Calculated properties

When alpha-HC(NH₂)₂SnI₃ [Amm2] is calculated with r²SCAN, the highest frozen-ion linear electro-optic coefficient is 7.73 pm/V.
When CaLaGa3O7 [Cmm2] is calculated with r²SCAN, the highest frozen-ion linear electro-optic coefficient is 0.11 pm/V.
We ran r²SCAN on orthorhombic Sr(ClO₃)₂ [Fdd2] and found that its highest frozen-ion linear electro-optic coefficient is 0.36 pm/V.
When orthorhombic titanium tin oxide Ti₃Sn₂O₁₀ [Cmm2] is calculated with r²SCAN, the highest frozen-ion linear electro-optic coefficient is 0.19 pm/V.
We ran r²SCAN on rhombohedral Ba₃GeO₅ [R3m] and found that its highest frozen-ion linear electro-optic coefficient is 1.88 pm/V.
When orthorhombic magnesium tin oxide Mg₃Sn₂O₇ [Cmc2₁] is calculated with r²SCAN, the highest frozen-ion linear electro-optic coefficient is 0.48 pm/V.